DFT results

When CsCrSn2Br8 in P-1 is calculated with r2SCAN+U+rVV10, the unit cell volume is 396.4 Å³, the number of atoms in the cell is 12 and the volume per atom is 33.03 Å³. When NiAs-type SnCu in P63/mmc is calculated with rMS-RPBEl, the unit cell volume (4 atoms) is 74.36 Å³. When tetragonal LaOBr (lanthanum oxybromide) in P4/nmm is calculated with rev-vdW-DF2, the unit cell volume is 127.2 Å³ and the number of atoms in the cell is 6. We ran DFT (LDA) on rhombohedral HgZnSeTe in R3m and found that its unit cell volume (hexagonal axes) is 331.7 Å³, its number of atoms in the cell is 12 and its volume per atom is 27.64 Å³. We ran r2SCAN+rVV10 on NbTe2 in P-6m2 and found that its unit cell volume is 330.1 Å³ and its number of atoms in the cell is 12. When hexagonal Be (beryllium) in P63/mmc is calculated with RPBE, the unit cell volume is 16.43 Å³ and the number of atoms in the cell is 2. When monoclinic Li6BeO4 in C2/c is calculated with DFT (r2SCAN), the unit cell volume is 345.0 Å³ and the number of formula units Z is 4. We ran PBEsol+U+D3(BJ) on monoclinic Li5CuO4 in C2/m and found that its unit cell volume is 184.6 Å³ and its number of formula units Z is 2. When hexagonal SbAgSn2In2 in P-6m2 is calculated with PET-OMat-S (machine-learned potential), the unit cell volume (Z = 1) is 158.0 Å³. We ran DFT-PBE on Ru5Ni in P-6m2 and found that its unit cell volume (6 atoms) is 79.82 Å³ and its volume per atom is 13.30 Å³. We ran PET-OMat-S (machine-learned potential) on umangite (Cu3Se2) and found that its unit cell volume is 176.6 Å³ and its number of formula units Z is 2. When hexagonal WPb2 in P6222 is calculated with DFT-PBEsol, the unit cell volume (Z = 3) is 195.0 Å³. When orthorhombic ZnCdSe2 in Pmn21 is calculated with DFT (r2SCAN), the unit cell volume is 209.7 Å³, the number of atoms in the cell is 8 and the volume per atom is 26.21 Å³. We ran r2SCAN+rVV10 on SrAgBi2 in P4/nmm and found that its unit cell volume (Z = 2) is 232.2 Å³. When orthorhombic RbKMgCl4 in Pnma is calculated with DFT (r2SCAN), the unit cell volume is 1007 Å³ and the number of atoms in the cell is 28. We ran optB88-vdW on cubic MnPd3 in Pm-3m and found that its unit cell volume is 60.07 Å³, its number of atoms in the cell is 4 and its volume per atom is 15.02 Å³. When rhombohedral BaScCo3 in R3m is calculated with DFT (r2SCAN), the unit cell volume (hexagonal axes, Z = 3) is 372.9 Å³. When rhombohedral Fe3Co2Al3 in R3m is calculated with DFT (r2SCAN), the unit cell volume (hexagonal axes, 24 atoms) is 277.2 Å³ and the volume per atom is 11.55 Å³. We ran DFT-PBEsol on perovskite lanthanum yttrium oxide and found that its unit cell volume is 299.0 Å³ and its number of atoms in the cell is 20. We ran PET-OMAD-S (machine-learned potential) on orthorhombic CdSnAs2 (cadmium tin arsenide) in Aem2 and found that its unit cell volume (32 atoms) is 899.5 Å³. When tetragonal Ag2ZnCl4 in I-42m is calculated with DFT-PBEsol, the unit cell volume (Z = 2) is 371.4 Å³. When orthorhombic HgCrO4 (mercuric chromate) in Cmcm is calculated with r2SCAN+U, the unit cell volume is 360.2 Å³ and the number of formula units Z is 4. When tetragonal LaNiNb2O7Cl in P4/mmm is calculated with PET-OMat-S (machine-learned potential), the unit cell volume (12 atoms) is 183.2 Å³ and the volume per atom is 15.27 Å³. We ran hybrid DFT (HSE06) on Pb5HgSe6 in C2/m and found that its unit cell volume (24 atoms) is 683.1 Å³.